Simulation summary

- MgZn2S3 in Cc, no. 9: r2SCAN electronic dielectric permittivity εel (r2SCAN meta-GGA) 4.80
- CuCd2GaTe4 in I-4: r2SCAN electronic dielectric permittivity εel (r2SCAN meta-GGA) 9.50
- Bi4As4O11S in P-1, no. 2: r2SCAN electronic dielectric permittivity εel (r2SCAN meta-GGA) 6.03